DFT results

monoclinic HfMoO4 in C2/m, No. 12; r2SCAN+U; S_vib at 50 K: 6.6 J/(mol K); S_vib at 100 K: 26.4 J/(mol K); S_vib at 200 K: 72.6 J/(mol K); S_vib at 298 K: 112.8 J/(mol K); S_vib at 600 K: 202.8 J/(mol K); S_vib at 1000 K: 275.4 J/(mol K)
YIrBi in F-43m; r2SCAN+rVV10; formation energy relative to the convex hull: 110 meV per atom; crystal binding energy relative to isolated atoms: 5.53 eV/atom; density of states at the Fermi level: 0.85 per eV per atom; bare linear specific-heat coefficient γ_b: 5.97 mJ/(mol K²); density ρ: 11.16 g cm⁻³; formation energy per atom including spin-orbit coupling: -0.640 eV/atom
orthorhombic SmPdAl in Pnma, No. 62; DFT-r2SCAN; formation energy relative to the convex hull: 0.0 meV per atom; density of states at the Fermi level: 0.47 per eV per atom; bare linear specific-heat coefficient γ_b: 3.30 mJ/(mol K²); density ρ: 7.65 g cm⁻³
cubic Hf3TiC4 in Pm-3m, No. 221; PBEsol+DMFT at 600 K with a fixed double counting; magnetic-ion PDOS normalized to the total DOS at the poorer DMFT gap edge (0 when the gap is absent or determined by a wide band): 0.00 %; electronic heat capacity coefficient by DMFT: 2.4 mJ/(mol K²)
tetragonal LaHf2Pd9 in P4/mmm, No. 123; DFT-r2SCAN; formation energy relative to the convex hull: 6 meV per atom; crystal binding energy relative to isolated atoms: 5.32 eV/atom; density of states at the Fermi level: 0.13 per eV per atom; bare linear specific-heat coefficient γ_b: 3.8 mJ/(mol K²); density ρ: 12.08 g cm⁻³; formation energy per atom including spin-orbit coupling: -0.852 eV/atom
cubic ScHfZnGa in F-43m, No. 216; DFT-r2SCAN; formation energy relative to the convex hull: 100 meV per atom; crystal binding energy relative to isolated atoms: 4.09 eV/atom; density of states at the Fermi level: 0.42 per eV per atom; bare linear specific-heat coefficient γ_b: 3.92 mJ/(mol K²); density ρ: 8.26 g cm⁻³; formation energy per atom including spin-orbit coupling: -0.410 eV/atom
Ca5P8 in C2/m; DFT-r2SCAN; S_vib at 50 K: 20 J/(mol K); S_vib at 100 K: 88 J/(mol K); S_vib at 200 K: 231 J/(mol K); S_vib at 298 K: 339 J/(mol K); S_vib at 600 K: 551 J/(mol K); S_vib at 1000 K: 714 J/(mol K)
orthorhombic VW2CN2 in Amm2, No. 38, in the unit cell of NbW2CN2; PBEsol+DMFT; γ_el: 6.852 mJ/(mol K²)
rhombohedral Zn5TeSe4 in R3m, No. 160; DFT-r2SCAN; constant-volume heat capacity at 50 K: 87 J/(mol K); constant-volume heat capacity at 100 K: 171 J/(mol K); constant-volume heat capacity at 200 K: 224 J/(mol K); constant-volume heat capacity at 298 K: 238 J/(mol K); constant-volume heat capacity at 600 K: 246 J/(mol K); constant-volume heat capacity at 1000 K: 248 J/(mol K)
Au2InSbSe4 in P1; r2SCAN+rVV10; constant-volume heat capacity at 50 K: 100.8 J/(mol K); constant-volume heat capacity at 100 K: 152.8 J/(mol K); constant-volume heat capacity at 200 K: 184.8 J/(mol K); constant-volume heat capacity at 298 K: 192.8 J/(mol K); constant-volume heat capacity at 600 K: 197.6 J/(mol K); constant-volume heat capacity at 1000 K: 199.2 J/(mol K)
rhombohedral InBS2 in R-3m, No. 166; DFT-r2SCAN; S_vib at 50 K: 23.6 J/(mol K); S_vib at 100 K: 49.2 J/(mol K); S_vib at 200 K: 88.8 J/(mol K); S_vib at 298 K: 118.4 J/(mol K); S_vib at 600 K: 179.6 J/(mol K); S_vib at 1000 K: 228.8 J/(mol K)
amorphous Hf0.66Si0.25Al0.09O1.96; r2SCAN+rVV10 (remark: a learned potential made the glass); S_vib at T = 300 K: 2.20 k_B per atom; ZPE: 78.5 meV per atom
rhombohedral RuRhPt2 in R3m, No. 160; DFT-r2SCAN; formation energy relative to the convex hull: 25 meV per atom; crystal binding energy relative to isolated atoms: 5.79 eV/atom; density of states at the Fermi level: 1.15 per eV per atom; bare linear specific-heat coefficient γ_b: 10.80 mJ/(mol K²); density ρ: 17.04 g cm⁻³; formation energy per atom including spin-orbit coupling: -0.006 eV/atom
monoclinic Na2PdO3 in C2/m, No. 12; DFT-r2SCAN; constant-volume heat capacity at 50 K: 11.4 J/(mol K); constant-volume heat capacity at 100 K: 42.6 J/(mol K); constant-volume heat capacity at 200 K: 92.4 J/(mol K); constant-volume heat capacity at 298 K: 117.6 J/(mol K); constant-volume heat capacity at 600 K: 140.4 J/(mol K); constant-volume heat capacity at 1000 K: 146.4 J/(mol K)
LaNb2Ga2 in I4/mmm; DFT-r2SCAN; formation energy relative to the convex hull: 118 meV per atom; crystal binding energy relative to isolated atoms: 4.88 eV/atom; density of states at the Fermi level: 1.01 per eV per atom; bare linear specific-heat coefficient γ_b: 11.90 mJ/(mol K²); density ρ: 7.31 g cm⁻³
hexagonal TaAl in P63/mmc, No. 194; PET-OMAD-S (machine-learned potential); S(298.15 K): 60.28 J/(mol K)
tetrataenite (FeNi); DFT-r2SCAN; S_vib at 50 K: 2.8 J/(mol K); S_vib at 100 K: 13.8 J/(mol K); S_vib at 200 K: 37.4 J/(mol K); S_vib at 298 K: 54.8 J/(mol K); S_vib at 600 K: 88.2 J/(mol K); S_vib at 1000 K: 113.2 J/(mol K)
orthorhombic sodium gallate (NaGaO2) in Pna21, No. 33; DFT-r2SCAN; constant-volume heat capacity at 50 K: 12.4 J/(mol K); constant-volume heat capacity at 100 K: 34.8 J/(mol K); constant-volume heat capacity at 200 K: 63.6 J/(mol K); constant-volume heat capacity at 298 K: 78.0 J/(mol K); constant-volume heat capacity at 600 K: 92.8 J/(mol K); constant-volume heat capacity at 1000 K: 97.2 J/(mol K)
tetragonal VW2Cr3 in P4/mmm, No. 123; PBEsol+DMFT; γ_el: 9.948 mJ/(mol K²)
cubic MgAg2Zn in Fm-3m, No. 225; r2SCAN, harmonic, at constant volume; r²SCAN-calculated harmonic lattice heat capacity C_v at 298 K: 95.6 J/(mol K)
rhombohedral calcium nitride fluoride (Ca2NF) in R-3m, No. 166; DFT-r2SCAN; S(298.15 K): 93.60 J/(mol K)
monoclinic LaFeSi2 in P21/m, No. 11; DFT-r2SCAN; formation energy relative to the convex hull: 12 meV per atom; crystal binding energy relative to isolated atoms: 5.06 eV/atom; density of states at the Fermi level: 0.41 per eV per atom; bare linear specific-heat coefficient γ_b: 3.84 mJ/(mol K²); density ρ: 5.64 g cm⁻³
CdBeSe2 in Cm; DFT-PBEsol; lowest zone-center optical phonon frequency (negative if imaginary): 37.96 1/cm; mean electronic dielectric constant ε_∞: 7.013; linear CTE α_avg (300 K): 6.249 ×10⁻⁶ K⁻¹; Grüneisen parameter at 300 K: 0.696; C_p at 300 K: 89.24 J/(mol K); S(298.15 K): 131.40 J/(mol K)
wurtzite-derived beta-copper gallium oxide (CuGaO2); DFT-r2SCAN; S_vib at 50 K: 15.6 J/(mol K); S_vib at 100 K: 38.8 J/(mol K); S_vib at 200 K: 76.4 J/(mol K); S_vib at 298 K: 105.6 J/(mol K); S_vib at 600 K: 167.2 J/(mol K); S_vib at 1000 K: 216.0 J/(mol K); vs experiment: CuGaO2 (R-3m): standard entropy = 83.3 J/(mol K) (298 K)
tetragonal Zr5Zn4Ga in P4/mmm, No. 123; DFT-r2SCAN; formation energy relative to the convex hull: 52 meV per atom; crystal binding energy relative to isolated atoms: 4.07 eV/atom; density of states at the Fermi level: 0.49 per eV per atom; bare linear specific-heat coefficient γ_b: 11.5 mJ/(mol K²); density ρ: 7.09 g cm⁻³
monoclinic MgSnSb in P21/m, No. 11; r2SCAN+rVV10; formation energy relative to the convex hull: 97 meV per atom; crystal binding energy relative to isolated atoms: 2.87 eV/atom; density of states at the Fermi level: 0.24 per eV per atom; bare linear specific-heat coefficient γ_b: 1.71 mJ/(mol K²); density ρ: 5.39 g cm⁻³; formation energy per atom including spin-orbit coupling: -0.180 eV/atom
cubic Mg31ZnO32 in Pm-3m, No. 221; DFT-r2SCAN; S_vib at 50 K: 6 J/(mol K); S_vib at 100 K: 90 J/(mol K); S_vib at 200 K: 467 J/(mol K); S_vib at 298 K: 877 J/(mol K); S_vib at 600 K: 1818 J/(mol K); S_vib at 1000 K: 2592 J/(mol K)
trigonal Ba3Bi2FeO9 in P-3m1, No. 164; r2SCAN+U; formation energy relative to the convex hull: 12 meV per atom; density of states at the Fermi level: 0.08 per eV per atom; bare linear specific-heat coefficient γ_b: 2.7 mJ/(mol K²); density ρ: 7.64 g cm⁻³; formation energy per atom including spin-orbit coupling: -2.072 eV/atom
orthorhombic AcFeO3 in Imma, No. 74, element: O; harmonic phonons (r2SCAN, with PBEsol+U's Born charges); upper-to-lower edge frequency ratio of the lowest phonon band gap (r2SCAN, 1 if no gap): 1.06; zero-point energy (ZPE) calculated with r2SCAN: 53.1 meV per atom; r2SCAN vibrational entropy at 298 K: 122.0 J/(mol K); r²SCAN-calculated harmonic lattice heat capacity C_v at 298 K: 104.0 J/(mol K); oxygen phonon band centre ω_av (r2SCAN): 361 1/cm; ⟨F⟩_O (r²SCAN): 144 N/m
Li6WN4 in P42/nmc; DFT-r2SCAN; S_vib at 50 K: 4 J/(mol K); S_vib at 100 K: 23 J/(mol K); S_vib at 200 K: 84 J/(mol K); S_vib at 298 K: 148 J/(mol K); S_vib at 600 K: 305 J/(mol K); S_vib at 1000 K: 436 J/(mol K)
rhombohedral Zr2Al4C5 in R-3m, No. 166; DFT-r2SCAN; S_vib at 50 K: 3 J/(mol K); S_vib at 100 K: 24 J/(mol K); S_vib at 200 K: 90 J/(mol K); S_vib at 298 K: 157 J/(mol K); S_vib at 600 K: 312 J/(mol K); S_vib at 1000 K: 443 J/(mol K)
RbLiCrO4 in P31c; DFT-r2SCAN; S_vib at 50 K: 24.5 J/(mol K); S_vib at 100 K: 63.0 J/(mol K); S_vib at 200 K: 123.9 J/(mol K); S_vib at 298 K: 170.8 J/(mol K); S_vib at 600 K: 273.0 J/(mol K); S_vib at 1000 K: 356.3 J/(mol K)